Simulation summary

Q: What does PET-OMat-S (machine-learned potential) give for orthorhombic CoMn (Pmma, #51)?
A: The cell volume is 41.53 Å³ and the number of formula units Z is 2.

Q: What does r2SCAN+D4 give for triclinic ordered SeBr₁.₅Cl₁.₅ (P1̄, #2)?
A: The unit cell volume (16 atoms) is 473.6 Å³.

Q: What does r²SCAN give for Sc2Ir4PtAlB2 (P4/mbm)?
A: The volume of the unit cell is 268.8 Å³ and the number of formula units Z is 2.

Task: estimate the GGA-PBEsol result for triclinic WCrCl₄F₂ (P1̄, #2).
Answer: unit cell volume 156.3 Å³ and number of formula units Z 1